Simulation summary

Formula; Symmetry; Functional; Result
ReAlGe; I4mm; DFT-r2SCAN; "unit cell volume 85.32 Å³; number of atoms in the cell 6"
TaNbC; P213; DFT-PBE; "unit-cell volume 164.3 Å³; number of formula units Z 4; volume per atom 13.69 Å³"
Zr2V3Si4; Pnma; DFT-r2SCAN; cell volume (36 atoms) 536.0 Å³
GeSi3; C2/m; DFT-PBEsol; "volume of the conventional unit cell 330.3 Å³; number of formula units Z 4"
Zn2SO4; P2/c; SevenNet-l3i5 (machine-learned potential); "conventional cell volume (14 atoms) 213.4 Å³; volume per atom 15.24 Å³"
beta1-Cu3Al; -; DFT-r2SCAN; unit cell volume (16 atoms) 193.3 Å³
Zn5STe4; Imm2; PET-OMat-S+D3(BJ) (machine-learned potential); "cell volume 524.8 Å³; number of formula units Z 2; volume per atom 26.24 Å³"
Hf3RhCoCuAl3; P-6; MACE-MPA-0 (machine-learned potential); conventional cell volume (Z = 1) 145.7 Å³
LuO3; Cmcm; r2SCAN+rVV10; volume of the conventional unit cell (16 atoms) 175.4 Å³
ruthenium monoboride (RuB); P63/mmc; DFT-r2SCAN; unit-cell volume (Z = 2) 40.52 Å³
Hg4MgZnSe4Te2; C222; DFT-HSE06; unit cell volume (Z = 2) 711.0 Å³
Hf2MoN3; Immm; DFT-r2SCAN; "cell volume 133.9 Å³; number of formula units Z 2"
Si3P2H6; I213; DFT-r2SCAN; cell volume (Z = 4) 972.8 Å³
Hg2STe; P3m1; revPBE+D3; "volume of the unit cell 119.8 Å³; number of formula units Z 1"
CH8N4O4S; P-1; r2SCAN+rVV10; unit cell volume (Z = 2) 303.5 Å³
Na3Ba9Rh2; P-3m1; DFT-r2SCAN; "volume of the unit cell 725.6 Å³; number of atoms in the cell 14"